With r2SCAN, we obtain for Ag₁₂In₃Sn (space group P4/mmm) an energy above hull (E_hull) of 23 meV atom⁻¹, an atomization energy per atom of 2.83 eV/atom, a DOS at the Fermi level of 0.29 per eV per atom, a γ_bare of 11.0 mJ/(mol K²), a density ρ of 9.88 g/cm^3 and a ΔEf with SOC of -0.020 eV/atom.
With r2SCAN, we obtain for Ce3Ru4Al12 (space group P63/mmc) an energy above hull (E_hull) of 0.0 meV atom⁻¹, an atomization energy per atom of 4.91 eV/atom, a DOS at the Fermi level of 0.43 per eV per atom, a γ_bare of 19.2 mJ/(mol K²) and a density ρ of 5.89 g/cm^3.
With r2SCAN, we obtain for CuS₈Ti₄ (space group F-43m) an energy above hull (E_hull) of 0.0 meV atom⁻¹, an atomization energy per atom of 4.99 eV/atom, a DOS at the Fermi level of 0.44 per eV per atom, a γ_bare of 13.5 mJ/(mol K²) and a density ρ of 3.48 g/cm^3.
With r2SCAN, we obtain for FeCoP (space group P4/nmm) an energy above hull (E_hull) of 48 meV atom⁻¹, an atomization energy per atom of 4.64 eV/atom, a DOS at the Fermi level of 0.37 per eV per atom, a γ_bare of 2.64 mJ/(mol K²) and a density ρ of 7.20 g/cm^3.
Calculations on AgSc₂Y₆ (space group P4₂/mnm) with r2SCAN yield an energy above hull (E_hull) of 102 meV atom⁻¹, an atomization energy per atom of 3.93 eV/atom, a DOS at the Fermi level of 1.12 per eV per atom, a γ_bare of 23.85 mJ/(mol K²) and a density ρ of 4.56 g/cm^3.
Calculations on Bi₄In₃Sn (space group C2/m) with r2SCAN+rVV10 yield an energy above hull (E_hull) of 119 meV atom⁻¹, an atomization energy per atom of 2.61 eV/atom, a DOS at the Fermi level of 0.47 per eV per atom, a γ_bare of 8.80 mJ/(mol K²), a density ρ of 8.96 g/cm^3 and a ΔEf with SOC of 0.088 eV/atom.
Calculations on B₄TaY (space group P6/mmm) with r2SCAN yield an energy above hull (E_hull) of 0.0 meV atom⁻¹, an atomization energy per atom of 6.93 eV/atom, a DOS at the Fermi level of 0.15 per eV per atom, a γ_bare of 2.10 mJ/(mol K²), a density ρ of 8.39 g/cm^3 and a ΔEf with SOC of -0.786 eV/atom.
Calculations on Co₁₂P₇Zr₂ (space group P-6) with r2SCAN yield an energy above hull (E_hull) of 0.0 meV atom⁻¹, an atomization energy per atom of 5.10 eV/atom, a DOS at the Fermi level of 0.34 per eV per atom, a γ_bare of 16.6 mJ/(mol K²) and a density ρ of 7.66 g/cm^3.
With r2SCAN, we obtain for ScCu4ZnAl2 (space group P4/mmm) an energy above hull (E_hull) of 88 meV atom⁻¹, an atomization energy per atom of 3.78 eV/atom, a DOS at the Fermi level of 0.36 per eV per atom, a γ_bare of 6.72 mJ/(mol K²) and a density ρ of 6.28 g/cm^3.
With r2SCAN, we obtain for Hf₂N₄NbSc (space group P2/m) an energy above hull (E_hull) of 74 meV atom⁻¹, an atomization energy per atom of 7.11 eV/atom, a DOS at the Fermi level of 0.32 per eV per atom, a γ_bare of 6.00 mJ/(mol K²), a density ρ of 10.12 g/cm^3 and a ΔEf with SOC of -1.820 eV/atom.
Calculations on As₃Cd₄Na (space group R-3m) with r2SCAN yield an energy above hull (E_hull) of 0.0 meV atom⁻¹, an atomization energy per atom of 2.06 eV/atom, a DOS at the Fermi level of 0.005 per eV per atom, a γ_bare of 0.088 mJ/(mol K²) and a density ρ of 5.90 g/cm^3.
Calculations on HfTi2NiPd3As4 (space group Pm) with r2SCAN yield an energy above hull (E_hull) of 19 meV atom⁻¹, an atomization energy per atom of 4.79 eV/atom, a DOS at the Fermi level of 0.13 per eV per atom, a γ_bare of 3.4 mJ/(mol K²), a density ρ of 8.68 g/cm^3 and a ΔEf with SOC of -0.776 eV/atom.
Calculations on CuNiMnS4 (space group Imma) with r2SCAN yield an energy above hull (E_hull) of 2 meV atom⁻¹, an atomization energy per atom of 3.98 eV/atom, a DOS at the Fermi level of 0.31 per eV per atom, a γ_bare of 5.04 mJ/(mol K²) and a density ρ of 4.49 g/cm^3.
With r2SCAN, we obtain for Pd₉TeV₂ (space group P4/mmm) an energy above hull (E_hull) of 35 meV atom⁻¹, an atomization energy per atom of 4.29 eV/atom, a DOS at the Fermi level of 0.57 per eV per atom, a γ_bare of 16.1 mJ/(mol K²), a density ρ of 10.72 g/cm^3 and a ΔEf with SOC of -0.244 eV/atom.
Calculations on AmAu₃Pd₂ (space group P6/mmm) with r2SCAN yield an energy above hull (E_hull) of 0.0 meV atom⁻¹, an atomization energy per atom of 3.96 eV/atom, a DOS at the Fermi level of 0.67 per eV per atom, a γ_bare of 9.54 mJ/(mol K²), a density ρ of 14.68 g/cm^3 and a ΔEf with SOC of -0.516 eV/atom.
With r2SCAN, we obtain for Mg2CuAuAs2 (space group Pm) an energy above hull (E_hull) of 61 meV atom⁻¹, an atomization energy per atom of 3.16 eV/atom, a DOS at the Fermi level of 0.03 per eV per atom, a γ_bare of 0.36 mJ/(mol K²), a density ρ of 6.86 g/cm^3 and a ΔEf with SOC of -0.417 eV/atom.
Calculations on Mg2Ag5In5 (space group Pmmm) with r2SCAN yield an energy above hull (E_hull) of 206 meV atom⁻¹, an atomization energy per atom of 2.40 eV/atom, a DOS at the Fermi level of 0.32 per eV per atom, a γ_bare of 9.1 mJ/(mol K²) and a density ρ of 7.09 g/cm^3.
With r2SCAN, we obtain for Ba2PtGe3 (space group Fmmm) an energy above hull (E_hull) of 21 meV atom⁻¹, an atomization energy per atom of 4.37 eV/atom, a DOS at the Fermi level of 0.49 per eV per atom, a γ_bare of 6.90 mJ/(mol K²), a density ρ of 7.00 g/cm^3 and a ΔEf with SOC of -0.795 eV/atom.
Calculations on La3FeBi (space group P63/mmc) with r2SCAN+rVV10 yield an energy above hull (E_hull) of 172 meV atom⁻¹, an atomization energy per atom of 4.42 eV/atom, a DOS at the Fermi level of 0.69 per eV per atom, a γ_bare of 8.10 mJ/(mol K²) and a density ρ of 7.95 g/cm^3.
Calculations on Mg₃Ni₂Ti (space group Fd-3m) with r2SCAN yield an energy above hull (E_hull) of 0.0 meV atom⁻¹, an atomization energy per atom of 3.44 eV/atom, a DOS at the Fermi level of 0.43 per eV per atom, a γ_bare of 6.12 mJ/(mol K²) and a density ρ of 4.09 g/cm^3.
With r2SCAN, we obtain for HRh₃Sn (space group Pm-3m) an energy above hull (E_hull) of 0.0 meV atom⁻¹, an atomization energy per atom of 4.69 eV/atom, a DOS at the Fermi level of 0.51 per eV per atom, a γ_bare of 6.00 mJ/(mol K²), a density ρ of 11.39 g/cm^3 and a ΔEf with SOC of -0.300 eV/atom.
With r2SCAN, we obtain for Pt₂TiZn (space group Pmmn) an energy above hull (E_hull) of 0.0 meV atom⁻¹, an atomization energy per atom of 5.28 eV/atom, a DOS at the Fermi level of 0.35 per eV per atom, a γ_bare of 3.28 mJ/(mol K²), a density ρ of 14.2 g/cm^3 and a ΔEf with SOC of -0.882 eV/atom.
With r2SCAN, we obtain for Au₈Pd (space group I4/mmm) an energy above hull (E_hull) of 0.0 meV atom⁻¹, an atomization energy per atom of 3.54 eV/atom, a DOS at the Fermi level of 0.28 per eV per atom, a γ_bare of 5.85 mJ/(mol K²), a density ρ of 18.04 g/cm^3 and a ΔEf with SOC of -0.048 eV/atom.
Calculations on CoFeGeRu (space group F-43m) with r2SCAN yield an energy above hull (E_hull) of 47 meV atom⁻¹, an atomization energy per atom of 5.09 eV/atom, a DOS at the Fermi level of 0.22 per eV per atom, a γ_bare of 2.12 mJ/(mol K²) and a density ρ of 9.57 g/cm^3.
With r2SCAN, we obtain for Ge₃Y₅ (space group I4/mcm) an energy above hull (E_hull) of 81 meV atom⁻¹, an atomization energy per atom of 4.88 eV/atom, a DOS at the Fermi level of 0.66 per eV per atom, a γ_bare of 12.48 mJ/(mol K²) and a density ρ of 5.46 g/cm^3. In experiments on Ge3Y5 (hexagonal, P63/mcm), the density is 5.4 g/cm³.
Calculations on Au₇LaZn₅ (space group Imm2) with r2SCAN yield an energy above hull (E_hull) of 20 meV atom⁻¹, an atomization energy per atom of 3.11 eV/atom, a DOS at the Fermi level of 0.34 per eV per atom, a γ_bare of 10.4 mJ/(mol K²), a density ρ of 13.48 g/cm^3 and a ΔEf with SOC of -0.401 eV/atom.
Calculations on Ir5B4 (space group P63/mmc) with r2SCAN yield an energy above hull (E_hull) of 46 meV atom⁻¹, an atomization energy per atom of 6.92 eV/atom, a DOS at the Fermi level of 0.34 per eV per atom, a γ_bare of 7.20 mJ/(mol K²), a density ρ of 16.68 g/cm^3 and a ΔEf with SOC of -0.186 eV/atom.
Calculations on InMg₅Sc₆ (space group Cmmm) with r2SCAN yield an energy above hull (E_hull) of 3 meV atom⁻¹, an atomization energy per atom of 3.07 eV/atom, a DOS at the Fermi level of 0.90 per eV per atom, a γ_bare of 25.3 mJ/(mol K²) and a density ρ of 3.05 g/cm^3.
With r2SCAN, we obtain for AsBiC₂Hf₄ (space group P-6m2) an energy above hull (E_hull) of 50 meV atom⁻¹, an atomization energy per atom of 6.61 eV/atom, a DOS at the Fermi level of 0.39 per eV per atom, a γ_bare of 7.44 mJ/(mol K²), a density ρ of 12.49 g/cm^3 and a ΔEf with SOC of -0.878 eV/atom.
Calculations on Ti2Zn2In (space group Cmmm) with r2SCAN yield an energy above hull (E_hull) of 41 meV atom⁻¹, an atomization energy per atom of 3.18 eV/atom, a DOS at the Fermi level of 0.41 per eV per atom, a γ_bare of 4.80 mJ/(mol K²) and a density ρ of 6.85 g/cm^3.
Calculations on tetragonal pentamolybdenum trisilicide (Mo5Si3) (space group I4/mcm) with r2SCAN yield an energy above hull (E_hull) of 0.0 meV atom⁻¹, an atomization energy per atom of 5.67 eV/atom, a DOS at the Fermi level of 0.50 per eV per atom, a γ_bare of 9.36 mJ/(mol K²) and a density ρ of 8.24 g/cm^3. When Mo5Si3 (I4/mcm) is measured, the density is 8.24 g/cm³ (tetragonal).
With r2SCAN, we obtain for Co2PdSe4 (space group C2/m) an energy above hull (E_hull) of 52 meV atom⁻¹, an atomization energy per atom of 3.68 eV/atom, a DOS at the Fermi level of 0.51 per eV per atom, a γ_bare of 8.33 mJ/(mol K²) and a density ρ of 7.23 g/cm^3.